Calculated properties

| crystal | space group | theory | unit-cell volume (12 atoms) [Å³] |
|---|---|---|---|
| La2Ag3Cu | Cm | DFT (r2SCAN) | 279.5 |